According to vdW-DF3-opt2, Pr<sub>2</sub>Te<sub>4</sub>O<sub>11</sub> [C2/c, no. 15] has a cell volume of 1044 Å³ and a number of formula units Z of 4.
At the GFN1-xTB (tight binding) level, Al<sub>2</sub>Ga<sub>2</sub>PAs<sub>3</sub> [Amm2, no. 38] shows a cell volume V (16 atoms) of 359.4 Å³.
At the SCAN level, rock-salt InN [Fm-3m, no. 225] shows a unit cell volume of 100.1 Å³ and a number of formula units Z of 4.
According to DFT-LDA, La2Si2Te [R-3m] has a cell volume (hexagonal axes) of 378.0 Å³, a number of formula units Z of 3 and a volume per atom of 25.20 Å³.
According to DFT (PBE), Au [Fm-3m] has a volume of the conventional unit cell (4 atoms) of 73.32 Å³ and a volume per atom of 18.33 Å³.
At the DFT (r2SCAN) level, CaSbO<sub>2</sub>I [P2<sub>1</sub>/m, no. 11] shows a unit-cell volume of 222.6 Å³ and a number of atoms in the cell of 10.
According to DFT (PBE), Be15Dy6Mn8 [R3m] has a conventional cell volume (hexagonal axes, Z = 3) of 1164 Å³ and a volume per atom of 13.38 Å³.
According to MACE-MPA-0 (machine-learned potential), Pt2Si [I4/mmm] (remark: doubtful) has a volume of the conventional unit cell of 93.67 Å³ and a number of atoms in the cell of 6.
At the DFT (r2SCAN) level, ZnPt<sub>3</sub>Ca<sub>2</sub> [R-3m, no. 166] shows a cell volume V (hexagonal axes, Z = 3) of 330.4 Å³ and a volume per atom of 18.36 Å³.
According to DFT-LDA, Co [Fm-3m] has a unit cell volume (4 atoms) of 40.52 Å³ and a volume per atom of 10.13 Å³.
At the DFT (PBEsol) level, Ga<sub>2</sub>In<sub>6</sub>As<sub>4</sub>Sb<sub>3</sub>P [Fmm2, no. 42] shows a cell volume V (64 atoms) of 1835 Å³.
At the DFT-LDA level, W-phase Zn<sub>2</sub>YMg shows a unit cell volume (Z = 4) of 293.3 Å³.
According to DFT (PBEsol), SnS2 [Fd-3m] has a unit cell volume (48 atoms) of 1129 Å³.
At the MACE-MPA-0 (machine-learned potential) level, SrInSn [P63/mmc] shows a cell volume V of 375.5 Å³ and a number of atoms in the cell of 12.
According to DFT (r2SCAN), TaSiAs [P4/nmm, no. 129] has a unit cell volume of 96.52 Å³, a number of formula units Z of 2 and a volume per atom of 16.09 Å³.
At the DFT (PBEsol) level, Si<sub>5</sub>GeS<sub>12</sub> [C2, no. 5] shows a cell volume of 918.0 Å³ and a number of formula units Z of 2.
At the r2SCAN+rVV10 level, In<sub>3</sub>AsSe<sub>6</sub> [P-1, no. 2] shows a volume of the conventional unit cell of 545.6 Å³ and a number of formula units Z of 2.
According to DFT (PBE), FeS<sub>3</sub> [Im-3, no. 204] has a conventional cell volume (32 atoms) of 496.6 Å³.
According to SevenNet-0 (machine-learned potential), Zn<sub>3</sub>BaSi [P4/nmm, no. 129] (remark: doubtful: it relaxed to a cell whose proportions differ from the given one's by over 8%) has a volume of the unit cell of 219.7 Å³, a number of formula units Z of 2 and a volume per atom of 21.97 Å³.
At the DFT (PBE) level, ZnMgO<sub>2</sub> [Cm, no. 8] shows a unit cell volume of 296.7 Å³ and a number of formula units Z of 6.
According to mBEEF, Sr2CdSb2 [Cmc21] has a unit cell volume of 687.3 Å³ and a number of formula units Z of 4.
At the DFT (PBEsol) level, PbLiBr<sub>3</sub> [Pm-3m, no. 221] shows a unit cell volume (Z = 1) of 197.6 Å³.
According to r2SCAN+rVV10, Ir<sub>2</sub>AsO<sub>5</sub> [P-1, no. 2] has a volume of the unit cell of 777.0 Å³, a number of formula units Z of 8 and a volume per atom of 12.14 Å³.
According to r2SCAN+rVV10, AgRbCsTeBr [Cmc2<sub>1</sub>, no. 36] has a cell volume of 780.6 Å³ and a number of formula units Z of 4.